First-principles data

r2SCAN + spin-orbit coupling run on MgInAlS4 in I-4, electron transport finished: peak τ-scaled power factor σS²/τ at 300 K = 2.3 ×10¹⁰ W/(m K² s), peak τ-scaled power factor σS²/τ at 600 K = 6.1 ×10¹⁰ W/(m K² s), peak τ-scaled power factor σS²/τ at 900 K = 11 ×10¹⁰ W/(m K² s)
r2SCAN+rVV10 run on InGaAsP in R3m finished: B0 = 70 GPa
r2SCAN+rVV10 run on F-43m BAs(110) on Aea2 Si2CN4(100) finished: ideal work of separation (W_sep) = 1.27 J/m^2, shortest film–substrate distance = 1.56 Å, potential step due to the interface dipole = 0.373 eV
r2SCAN+rVV10 shifted to the HSE06 gap run on LaSCl in P4/nmm finished: index of refraction at 589 nm for light polarized perpendicular to the c-axis = 2.30, index of refraction for c-polarized light (589 nm) = 2.19
r²SCAN run on SmRh4B4 in P4_2/nmc (remark: without LO-TO splitting) finished: highest Γ-point phonon frequency = 735 cm-1
r²SCAN run on amorphous 61.1SiO2·22.9Al2O3·16La2O3 (remark: a learned potential made the glass) finished: ΔE_form = -3.184 eV/atom
r²SCAN run on InNb3O9 in P21 finished: energy above the convex hull = 58 meV per atom, cohesion energy = 6.29 eV/atom, density ρ = 5.66 g/cm³
r²SCAN run on CsTaTeO6 in P312 finished: energy above the convex hull = 106 meV per atom, cohesion energy = 5.17 eV/atom, density ρ = 5.42 g/cm³, ΔHf (incl. SOC) = -2.055 eV/atom
r²SCAN run on YNi2Al3 in P6/mmm (remark: without LO-TO splitting) finished: highest Γ-point phonon frequency = 369 cm-1
r2SCAN+rVV10 run on MgGa2S4 in R-3m finished: density ρ = 3.36 g/cm³, decomposition energy (negative if stable) = 10 meV per atom, cohesion energy = 3.96 eV/atom
r²SCAN run on In2Si2O7 in P2_1/m, under uniaxial strain of -0.75% in the [100] direction finished: calculated energy gap = 3.04 eV
HSE06+BSE run on Cs2PdH4 in P4_2/mnm finished: EX (lowest bright state) = 3.075 eV
r²SCAN run on Zr2TiN3 in Immm finished: net magnetic moment μ = 0.00 μ_B/atom
r2SCAN shifted to the HSE06 gap run on Suzuki phase Na6CdCl8 finished: refractive index n (λ → ∞) = 1.62, electronic part of the relative permittivity (εel) = 2.62, refractive index n (λ = 589 nm) = 1.64, Abbe number = 45, direct absorption onset at α = 1 μm⁻¹ = 5.90 eV, calculated onset energy in excess of the band gap Eg = 0.30 eV
HSE06 + spin-orbit coupling run on SrMg2As2 in P-3m1, electron transport finished: thermoelectric power (TEP) at 600 K with doping of 1e+18 per cubic centimetre = -616 μV/K, thermoelectric power (TEP) at 600 K with doping of 1e+19 per cubic centimetre = -418 μV/K, thermoelectric power (TEP) at 600 K with doping of 1e+20 per cubic centimetre = -225 μV/K, thermoelectric power (TEP) at 600 K with doping of 1e+21 per cubic centimetre = -69 μV/K
r2SCAN+rVV10 run on 3R-Nb2CS2 finished: density of states at the Fermi level = 0.31 per eV per atom
r²SCAN run on NdTa7O19 in P-6c2 finished: formation energy from the elements = -3.20 eV/atom
r²SCAN run on NaPuMo2O8 in I-4 finished: modulus of rigidity (G) = 34.6 GPa, E = 89.9 GPa, transverse contraction ratio = 0.30, density ρ = 6.15 g/cm³, bulk modulus −V(∂P/∂V) = 74.0 GPa, AU = 0.57
r2SCAN+rVV10 run on C12H11ClN4O2 in P-1 finished: energy above the convex hull = 301 meV per atom, cohesion energy = 4.94 eV/atom, density ρ = 1.55 g/cm³
HSE06 run on Na3As in Fm-3m finished: calculated smallest direct gap = 0.93 eV, calculated Eg^SOC = 0.84 eV
PBEsol run on MnCoFe6Pt2Ni6 in Cm finished: lattice constant a = 10.13 Å, lattice parameter b = 5.055 Å, c-axis length = 8.787 Å, density ρ = 10.74 g/cm³, average nearest-neighbor distance = 2.482 Å, cell angle beta (conventional cell) = 125.1 deg
r²SCAN run on Li3CaSbO5 in P-1 finished: density ρ = 4.10 g/cm³, decomposition energy (negative if stable) = 1 meV per atom, cohesion energy = 4.60 eV/atom
r²SCAN run on Hg2GeSiP4 in I-4 finished: maximum phonon frequency = 472 cm-1, highest zone-center longitudinal optical phonon frequency = 472 cm-1, average phonon frequency ⟨ω⟩ = 232 cm-1, Debye temperature from the mean phonon frequency = 445 K, largest phonon band gap = 61 cm-1, vibrational energy at 0 K = 43.2 meV per atom
PBEsol run on TlCuZrSe3 in Cmcm, (110) slab, 11.0 Å thick film finished: surface ionization potential (IP) = 5.10 eV